Simulation summary

We ran r2SCAN on Ba2Ag12Al5 [R-3m, No. 166] and found that its DOS at the Fermi level is 0.36 per eV per atom.

When NiAl2Si [P-3m1, No. 164] is calculated with r2SCAN, the DOS at the Fermi level is 0.23 per eV per atom.

When Sr2Sc2Ge2O [I4/mmm, No. 139] is calculated with r2SCAN, the DOS at the Fermi level is 0.045 per eV per atom.

We ran r2SCAN on Hf3Se [I-4] and found that its DOS at the Fermi level is 0.61 per eV per atom.

When La3Zn3Sn2 [Cmcm, No. 63] is calculated with r2SCAN, the DOS at the Fermi level is 0.59 per eV per atom.

We ran r2SCAN on ScHfZnIn [P4mm] and found that its DOS at the Fermi level is 0.46 per eV per atom.

When Ag2ZnAl3 [P4/mmm] is calculated with r2SCAN, the DOS at the Fermi level is 0.29 per eV per atom.

We ran r2SCAN on HfZr2Cu3Al3 [Amm2] and found that its DOS at the Fermi level is 0.31 per eV per atom.

We ran r2SCAN on NiPtAg2 [P4mm, No. 99] and found that its DOS at the Fermi level is 0.65 per eV per atom.

We ran r2SCAN on Sc3Cu2Ag [P4/mmm, No. 123] and found that its DOS at the Fermi level is 0.66 per eV per atom.

When HfZrAl2 [P4/mmm, No. 123] is calculated with r2SCAN, the DOS at the Fermi level is 0.65 per eV per atom.

We ran r2SCAN on La3RuPd2 [Cmmm, No. 65] and found that its DOS at the Fermi level is 0.58 per eV per atom.

When ScMgZn3 [Cmcm, No. 63] is calculated with r2SCAN, the DOS at the Fermi level is 0.47 per eV per atom.

We ran r2SCAN on HfZrAu6 [Pmm2, No. 25] and found that its DOS at the Fermi level is 0.46 per eV per atom.

When β-YbAlB4 is calculated with r2SCAN, the DOS at the Fermi level is 0.31 per eV per atom.

When HfNiCu [Cmmm, No. 65] is calculated with r2SCAN, the DOS at the Fermi level is 0.34 per eV per atom.